DFT results

compound & space group & case & theory & remark & result \\
\hline
DyBi2O4I & P4/mmm & at 300 K & r2SCAN & - & phononic part of the thermal conductivity for heat flow along the crystallographic a axis 7.8 W/m-K; b-direction phonon thermal conductivity k$_{ph}$ 7.8 W/m-K; κ$_L$,c 1.3 W/m-K \\
tetragonal Sr$_2$MnHfO$_6$ & No. 87 & absolute temperature 600 K & r2SCAN+U & - & phononic part of the thermal conductivity for heat flow along the crystallographic a axis 2.2 W/m-K; b-direction phonon thermal conductivity k$_{ph}$ 2.2 W/m-K; κ$_L$,c 2.5 W/m-K \\
orthorhombic Sr$_2$FeScO$_5$ & No. 36 & absolute temperature 300 K & r2SCAN+U & - & phononic part of the thermal conductivity for heat flow along the crystallographic a axis 6.3 W/m-K; b-direction phonon thermal conductivity k$_{ph}$ 3.0 W/m-K; κ$_L$,c 3.4 W/m-K \\
orthorhombic Ga$_2$TaSbO$_8$ & No. 65 & absolute temperature 300 K & r2SCAN & - & lattice thermal conductivity 14 W/m-K; isotopically pure lattice thermal conductivity 14 W/m-K; lattice thermal conductivity including grain-boundary scattering (100 nm grains) 9.3 W/m-K; lattice contribution to the thermal diffusivity 5.0 mm²/s; volumetric heat capacity at constant volume 2.82 MJ/(m³ K); C$_v$-weighted anharmonic phonon linewidth as % of frequency 1.8 \\
CsLaS2 & R-3m & at 300 K & r2SCAN+rVV10 & - & phononic part of the thermal conductivity for heat flow along the crystallographic a axis 3.5 W/m-K; b-direction phonon thermal conductivity k$_{ph}$ 3.5 W/m-K; κ$_L$,c 2.5 W/m-K \\
orthorhombic CuInTeS & No. 24 & absolute temperature 300 K & r2SCAN+rVV10 & - & lattice thermal conductivity 5.4 W/m-K; isotopically pure lattice thermal conductivity 5.5 W/m-K; lattice thermal conductivity including grain-boundary scattering (100 nm grains) 2.7 W/m-K; lattice contribution to the thermal diffusivity 3.5 mm²/s; volumetric heat capacity at constant volume 1.56 MJ/(m³ K); C$_v$-weighted anharmonic phonon linewidth as % of frequency 1.9 \\
Tb2S3 & Pnma & at 600 K & r2SCAN & - & phononic part of the thermal conductivity for heat flow along the crystallographic a axis 1.5 W/m-K; b-direction phonon thermal conductivity k$_{ph}$ 2.2 W/m-K; κ$_L$,c 1.5 W/m-K \\
orthorhombic Sr$_5$Si$_2$P$_6$ & No. 55 & absolute temperature 600 K & r2SCAN+rVV10 & - & phononic part of the thermal conductivity for heat flow along the crystallographic a axis 1.3 W/m-K; b-direction phonon thermal conductivity k$_{ph}$ 1.1 W/m-K; κ$_L$,c 2.7 W/m-K \\
K2S2 & P-62m & at 300 K & r2SCAN+rVV10 & - & phononic part of the thermal conductivity for heat flow along the crystallographic a axis 2.0 W/m-K; b-direction phonon thermal conductivity k$_{ph}$ 2.0 W/m-K; κ$_L$,c 1.6 W/m-K \\
trigonal ZnPdTeO$_6$ & No. 163 & absolute temperature 600 K & r2SCAN & - & lattice thermal conductivity 4.4 W/m-K; isotopically pure lattice thermal conductivity 4.4 W/m-K; lattice thermal conductivity including grain-boundary scattering (100 nm grains) 3.5 W/m-K; lattice contribution to the thermal diffusivity 1.3 mm²/s; volumetric heat capacity at constant volume 3.39 MJ/(m³ K); C$_v$-weighted anharmonic phonon linewidth as % of frequency 3.0 \\
orthorhombic Ca$_3$TaN$_3$ & No. 63 & absolute temperature 300 K & r2SCAN & - & phononic part of the thermal conductivity for heat flow along the crystallographic a axis 5.0 W/m-K; b-direction phonon thermal conductivity k$_{ph}$ 5.8 W/m-K; κ$_L$,c 6.7 W/m-K \\
trigonal BaMgVF$_6$ & No. 163 & absolute temperature 300 K & r2SCAN+U & - & phononic part of the thermal conductivity for heat flow along the crystallographic a axis 2.1 W/m-K; b-direction phonon thermal conductivity k$_{ph}$ 2.1 W/m-K; κ$_L$,c 1.7 W/m-K \\
tetragonal Mg$_2$ZnMoN$_4$ & No. 121 & absolute temperature 300 K & r2SCAN & - & lattice thermal conductivity 27 W/m-K; isotopically pure lattice thermal conductivity 28 W/m-K; lattice thermal conductivity including grain-boundary scattering (100 nm grains) 12 W/m-K; lattice contribution to the thermal diffusivity 11 mm²/s; volumetric heat capacity at constant volume 2.38 MJ/(m³ K); C$_v$-weighted anharmonic phonon linewidth as % of frequency 1.2 \\
TiSnO3 & P21/m & at 300 K & r2SCAN+rVV10 & - & lattice thermal conductivity 3.7 W/m-K; isotopically pure lattice thermal conductivity 3.7 W/m-K; lattice thermal conductivity including grain-boundary scattering (100 nm grains) 2.9 W/m-K; lattice contribution to the thermal diffusivity 1.6 mm²/s; volumetric heat capacity at constant volume 2.31 MJ/(m³ K); C$_v$-weighted anharmonic phonon linewidth as % of frequency 4.4 \\
hcp rhenium & - & absolute temperature 600 K & r2SCAN & metallic, and in good metals electrons carry most of the heat; by r2SCAN, their part is 49 W/(m K) at 300 K; the lattice part leaves out scattering by electrons, so may be too high & phononic part of the thermal conductivity for heat flow along the crystallographic a axis 21 W/m-K; b-direction phonon thermal conductivity k$_{ph}$ 21 W/m-K; κ$_L$,c 29 W/m-K \\
orthorhombic CaZnO$_2$ & No. 33 & absolute temperature 300 K & r2SCAN & - & lattice thermal conductivity 6.6 W/m-K; isotopically pure lattice thermal conductivity 6.7 W/m-K; lattice thermal conductivity including grain-boundary scattering (100 nm grains) 5.0 W/m-K; lattice contribution to the thermal diffusivity 2.7 mm²/s; volumetric heat capacity at constant volume 2.40 MJ/(m³ K); C$_v$-weighted anharmonic phonon linewidth as % of frequency 2.7 \\
Mg2AlCr3S8 & R-3m & at 600 K & r2SCAN & - & lattice thermal conductivity 8.3 W/m-K; isotopically pure lattice thermal conductivity 8.4 W/m-K; lattice thermal conductivity including grain-boundary scattering (100 nm grains) 5.0 W/m-K; lattice contribution to the thermal diffusivity 3.9 mm²/s; volumetric heat capacity at constant volume 2.12 MJ/(m³ K); C$_v$-weighted anharmonic phonon linewidth as % of frequency 1.4 \\
monoclinic Ba$_2$Mg$_2$P$_3$ & No. 12 & absolute temperature 600 K & r2SCAN+rVV10 & - & lattice thermal conductivity 1.5 W/m-K; isotopically pure lattice thermal conductivity 1.5 W/m-K; lattice thermal conductivity including grain-boundary scattering (100 nm grains) 1.2 W/m-K; lattice contribution to the thermal diffusivity 0.99 mm²/s; volumetric heat capacity at constant volume 1.54 MJ/(m³ K); C$_v$-weighted anharmonic phonon linewidth as % of frequency 4.4 \\
hexagonal Ba$_3$MnTi$_2$O$_9$ & No. 186 & absolute temperature 300 K & r2SCAN+U & - & lattice thermal conductivity 5.0 W/m-K; isotopically pure lattice thermal conductivity 5.0 W/m-K; lattice thermal conductivity including grain-boundary scattering (100 nm grains) 3.2 W/m-K; lattice contribution to the thermal diffusivity 2.0 mm²/s; volumetric heat capacity at constant volume 2.53 MJ/(m³ K); C$_v$-weighted anharmonic phonon linewidth as % of frequency 2.0 \\
genthelvite (Zn$_4$Be$_3$Si$_3$O$_{12}$S) & - & absolute temperature 600 K & r2SCAN & - & lattice thermal conductivity 8.6 W/m-K; isotopically pure lattice thermal conductivity 8.6 W/m-K; lattice thermal conductivity including grain-boundary scattering (100 nm grains) 4.4 W/m-K; lattice contribution to the thermal diffusivity 2.8 mm²/s; volumetric heat capacity at constant volume 3.11 MJ/(m³ K); C$_v$-weighted anharmonic phonon linewidth as % of frequency 2.5 \\
trigonal InGaSeS & No. 164 & absolute temperature 300 K & r2SCAN+rVV10 & - & phononic part of the thermal conductivity for heat flow along the crystallographic a axis 20 W/m-K; b-direction phonon thermal conductivity k$_{ph}$ 20 W/m-K; κ$_L$,c 1.6 W/m-K \\
cubic TiRuRhGa & No. 216 & absolute temperature 600 K & r2SCAN & - & lattice thermal conductivity 12 W/m-K; isotopically pure lattice thermal conductivity 12 W/m-K; lattice thermal conductivity including grain-boundary scattering (100 nm grains) 9.4 W/m-K; lattice contribution to the thermal diffusivity 4.0 mm²/s; volumetric heat capacity at constant volume 2.93 MJ/(m³ K); C$_v$-weighted anharmonic phonon linewidth as % of frequency 0.69 \\
Sn2SeS3 & Cm & at 300 K & r2SCAN+rVV10 & - & phononic part of the thermal conductivity for heat flow along the crystallographic a axis 3.9 W/m-K; b-direction phonon thermal conductivity k$_{ph}$ 11 W/m-K; κ$_L$,c 12 W/m-K \\
monoclinic Cs$_2$Gd$_6$N$_2$Te$_7$ & No. 12 & absolute temperature 300 K & r2SCAN+rVV10 & - & phononic part of the thermal conductivity for heat flow along the crystallographic a axis 0.56 W/m-K; b-direction phonon thermal conductivity k$_{ph}$ 1.9 W/m-K; κ$_L$,c 0.63 W/m-K \\